ordered Mg0.5Cd0.5Te (space group No. 160) was studied in PBE+D4, where its volume of the conventional unit cell (hexagonal axes) equals 410.9 Å³, its number of atoms in the cell equals 12 and its volume per atom equals 34.24 Å³.